First-principles data

compound  space group  functional  result
NaNbO2  P63/mmc  PET-OMat-S (machine-learned potential)  volume of the conventional unit cell 91.81 Å³; number of formula units Z 2; volume per atom 11.48 Å³
orthorhombic MgZn3F8  Immm  r2SCAN  conventional cell volume 272.7 Å³; number of formula units Z 2
tetragonal YbCo2Ge2  I4/mmm  MACE-MPA-0 (machine-learned potential)  cell volume (Z = 2) 160.3 Å³
trigonal Y3AgGa2  P-3m1  r2SCAN  conventional cell volume (Z = 2) 278.8 Å³; volume per atom 23.23 Å³
monoclinic CaRuSi2  P21/m  r2SCAN  unit-cell volume 144.4 Å³; number of atoms in the cell 8
ZrAl3-type Pd3In  I4/mmm  r2SCAN  unit cell volume (16 atoms) 255.6 Å³
rhombohedral NbSi4C5  R3m  PBEsol  unit cell volume (hexagonal axes) 332.8 Å³; number of atoms in the cell 30
orthorhombic YbRhIn2  Cmcm  r2SCAN  unit cell volume 347.2 Å³; number of formula units Z 4
tetragonal K3CuO2  P42/mnm  r2SCAN  volume of the conventional unit cell (12 atoms) 251.4 Å³
cubic Mg3CdS4  P-43m  r2SCAN  volume of the unit cell 186.6 Å³; number of formula units Z 1; volume per atom 23.32 Å³
hexagonal lithium nitride  P6/mmm  LDA  cell volume V 43.06 Å³; number of formula units Z 1
orthorhombic CsBi2CuS4  Cmc21  r2SCANh  unit cell volume 867.5 Å³; number of atoms in the cell 32; volume per atom 27.11 Å³